DFT results

* SrCoAgP (P4/nmm): r²SCAN resistivity times mean free path along worst axis 145 ×10⁻¹⁶ Ω m²